{"compound": "Co₇Hf₂", "space_group": "Fmmm, No. 69", "method": "r2SCAN", "magnetic moment [μB/atom]": 1.08}
{"compound": "HfTiCu2Si4", "space_group": "P4mm", "method": "r2SCAN", "plasma frequency [eV]": 3.85, "rms Fermi velocity [×10⁵ m/s]": 4.46, "resistivity times mean free path [×10⁻¹⁶ Ω m²]": 15.9, "lowest plasma frequency [eV]": 3.44, "highest plasma frequency [eV]": 4.04, "resistivity times mean free path along best axis [×10⁻¹⁶ Ω m²]": 14.6}
{"compound": "CsInW2O8", "space_group": "P-3m1", "method": "r2SCAN", "remark": "without LO-TO splitting", "highest zone-center phonon [cm-1]": 1019}
{"compound": "AlZnYGe₂", "space_group": "P3m1, No. 156", "method": "r2SCAN", "width of hyperbolic range [eV]": 0.07, "mean interband ε2 from 800 to 2500 nm": 12}
{"compound": "CrCuS₂", "space_group": "R3m, No. 160", "method": "r2SCAN and PBEsol+U", "largest shear thickness coupling k2 [%]": 0.3, "largest clamped film e31f [C/m²]": 0.22, "largest harvesting figure [GPa]": 0.3}
{"compound": "GaMg₂", "space_group": "Pnma, No. 62", "method": "r2SCAN", "mean Bader basin volume (Mg) [Å³]": 7.8, "mean Bader basin volume (Ga) [Å³]": 43.8}
{"compound": "Ni₄CaB", "space_group": "P6/mmm, No. 191", "system": "(101̄1) surface, top layer Ni, then Ni and 2 Ni", "method": "r2SCAN", "work function [eV]": 4.54}
{"compound": "CS₂", "space_group": "Cmce, No. 64", "method": "HISS", "calculated smallest direct gap [eV]": 4.622, "hole mass (harmonic mean over directions) [m_e]": 1.634}
{"compound": "RbAs₄N₃O₆", "space_group": "P6/mmm, No. 191", "system": "on the lattice of KAs4N3O6", "method": "r2SCAN+D3(BJ)", "mean distance to the nearest neighbour [Å]": 1.756, "mean distance from the Rb site to its 12 nearest neighbours [Å]": 3.075}
{"compound": "InBiSrBaO₆", "space_group": "P4₂/nnm, No. 134", "method": "r2SCAN", "electron mass (in the ab plane) [m_e]": 0.34, "electron mass (along c) [m_e]": 0.36}
{"compound": "Ta2NiPd6", "space_group": "P42/mnm", "method": "r2SCAN", "states at the Fermi level [per eV per atom]": 0.48}
{"compound": "film of La (111) on PdSi (011) (MnP type)", "method": "r2SCAN+rVV10", "remark": "this method failed its lab check", "work of separation [J/m²]": 3.11, "work of adhesion (at most twice the metal's surface energy) [J/m²]": 1.70, "contact angle [degrees]": 0}